First-principles data

Within DFT-r2SCAN, GeMoO4 in I41md is found to have a nearest-neighbour bond length d(Ge–O) of 1.90 Å and a nearest-neighbour bond length d(Mo–O) of 1.97 Å.